Simulation summary

CaLa₃Zn₃ in No. 65
functional: r2SCAN
conventional cell volume: 787.1 Å³
number of atoms in the cell: 28

BiInSe₃ in No. 160
functional: r2SCAN+D4
conventional cell volume (hexagonal axes): 411.7 Å³
number of atoms in the cell: 15

α-quartz germanium oxide in No. 152
functional: r2SCAN
conventional cell volume: 122.5 Å³
number of formula units Z: 3

NNb₃O₂ in No. 123
functional: SOGGA
conventional cell volume: 73.30 Å³
number of formula units Z: 1
volume per atom: 12.22 Å³